First-principles data

Mn6Ga2Ge (manganese gallium germanide) [#12] / r²SCAN / shear modulus G: 58 GPa / elastic modulus: 141 GPa
ZrSi4C5 [#160] / MACE-MPA-0 (machine-learned potential) / C11: 318.9 GPa / C12: 123.5 GPa / C13: 103.9 GPa / C33: 417.1 GPa / C44: -59.05 GPa